With r2SCAN meta-GGA, we obtain for NdNi2Ge2 (I4/mmm, No. 139) an imaginary part of the interband dielectric function at 3 eV of 9.5 and an imaginary part of the interband dielectric function at 5 eV of 10.
Calculations on Sr3Ga2Si4 (C2/m, No. 12) with r2SCAN meta-GGA yield an imaginary part of the interband dielectric function at 3 eV of 23 and an imaginary part of the interband dielectric function at 5 eV of 6.9.